Computed values

1. Au4Zn2Sn3 (space group C2/m): r2SCAN PDOS(EF) of gold 5d orbitals per eV per atom of Au 0.079, PDOS(EF) of zinc 3d orbitals per eV per atom of Zn 0.007, PDOS(EF) of tin 5s orbitals per eV per atom of Sn 0.081, PDOS(EF) of tin 5p orbitals per eV per atom of Sn 0.50
2. Y2ZnAl2 (space group C2/m): r2SCAN PDOS(EF) of yttrium 4d orbitals per eV per atom of Y 0.70, PDOS(EF) of zinc 3d orbitals per eV per atom of Zn 0.012, PDOS(EF) of aluminum 3p orbitals per eV per atom of Al 0.25
3. TaCo (space group R-3m): r2SCAN PDOS(EF) of tantalum 5d orbitals per eV per atom of Ta 0.77, PDOS(EF) of cobalt 3d orbitals per eV per atom of Co 0.76
4. Nb6PtCu (space group Pm-3): r2SCAN PDOS(EF) of niobium 4d orbitals per eV per atom of Nb 1.33, PDOS(EF) of platinum 5d orbitals per eV per atom of Pt 0.46, PDOS(EF) of copper 3d orbitals per eV per atom of Cu 0.27
5. Y4AuZn3 (space group P4/mmm): r2SCAN PDOS(EF) of yttrium 4d orbitals per eV per atom of Y 1.13, PDOS(EF) of gold 5d orbitals per eV per atom of Au 0.063, PDOS(EF) of zinc 3d orbitals per eV per atom of Zn 0.020
6. Ta3MoMn8 (space group P3m1): r2SCAN PDOS(EF) of tantalum 5d orbitals per eV per atom of Ta 0.81, PDOS(EF) of molybdenum 4d orbitals per eV per atom of Mo 0.76, PDOS(EF) of manganese 3d orbitals per eV per atom of Mn 0.49
7. BaSrAg3 (space group Cmcm): r2SCAN PDOS(EF) of barium 5d orbitals per eV per atom of Ba 0.63, PDOS(EF) of strontium 4d orbitals per eV per atom of Sr 0.60, PDOS(EF) of silver 4d orbitals per eV per atom of Ag 0.025
8. YPt2Zn2 (space group P21/m): r2SCAN PDOS(EF) of yttrium 4d orbitals per eV per atom of Y 0.62, PDOS(EF) of platinum 5d orbitals per eV per atom of Pt 0.18, PDOS(EF) of zinc 3d orbitals per eV per atom of Zn 0.008
9. CoNiGa2 (space group P4/mmm): r2SCAN PDOS(EF) of cobalt 3d orbitals per eV per atom of Co 0.49, PDOS(EF) of nickel 3d orbitals per eV per atom of Ni 0.43, PDOS(EF) of gallium 4s orbitals per eV per atom of Ga 0.027, PDOS(EF) of gallium 4p orbitals per eV per atom of Ga 0.17
10. HfMn6Al6 (space group Imm2): r2SCAN PDOS(EF) of hafnium 5d orbitals per eV per atom of Hf 0.52, PDOS(EF) of manganese 3d orbitals per eV per atom of Mn 0.46, PDOS(EF) of aluminum 3p orbitals per eV per atom of Al 0.18
11. VFeZn (space group I4mm): r2SCAN PDOS(EF) of vanadium 3d orbitals per eV per atom of V 0.63, PDOS(EF) of iron 3d orbitals per eV per atom of Fe 1.23, PDOS(EF) of zinc 3d orbitals per eV per atom of Zn 0.019
12. Ba2CuGa (space group P21/m): r2SCAN PDOS(EF) of barium 5d orbitals per eV per atom of Ba 0.67, PDOS(EF) of copper 3d orbitals per eV per atom of Cu 0.081, PDOS(EF) of gallium 4s orbitals per eV per atom of Ga 0.024, PDOS(EF) of gallium 4p orbitals per eV per atom of Ga 0.61
13. Zr2Pd2Ag2InAl (space group P-4m2): r2SCAN PDOS(EF) of zirconium 4d orbitals per eV per atom of Zr 0.82, PDOS(EF) of palladium 4d orbitals per eV per atom of Pd 0.18, PDOS(EF) of silver 4d orbitals per eV per atom of Ag 0.081, PDOS(EF) of indium 5s orbitals per eV per atom of In 0.014, PDOS(EF) of indium 5p orbitals per eV per atom of In 0.22, PDOS(EF) of aluminum 3p orbitals per eV per atom of Al 0.31
14. Ba2Zn2Ga3 (space group C2/m): r2SCAN PDOS(EF) of barium 5d orbitals per eV per atom of Ba 0.84, PDOS(EF) of zinc 3d orbitals per eV per atom of Zn 0.011, PDOS(EF) of gallium 4s orbitals per eV per atom of Ga 0.029, PDOS(EF) of gallium 4p orbitals per eV per atom of Ga 0.48
15. La3RhAg (space group P-1): r2SCAN PDOS(EF) of lanthanum 5d orbitals per eV per atom of La 1.11, PDOS(EF) of lanthanum 4f orbitals per eV per atom of La 0.11, PDOS(EF) of rhodium 4d orbitals per eV per atom of Rh 0.20, PDOS(EF) of silver 4d orbitals per eV per atom of Ag 0.062
16. Ba7Au4O (space group C2/m): r2SCAN PDOS(EF) of barium 5d orbitals per eV per atom of Ba 0.85, PDOS(EF) of gold 5d orbitals per eV per atom of Au 0.028, PDOS(EF) of oxygen 2p orbitals per eV per atom of O 0.051